Calculated properties

## Mg3Pd3In (R-3m)
DFT (r2SCAN) results
mean Bader charge (Mg): 1.55 e
mean Bader charge (Pd): -1.61 e
mean Bader charge (In): 0.20 e

## Rb3BaZn2F9 (P-3m1)
DFT (r2SCAN) results
mean Bader charge (Rb): 0.90 e
mean Bader charge (Ba): 1.69 e
mean Bader charge (Zn): 1.50 e
mean Bader charge (F): -0.82 e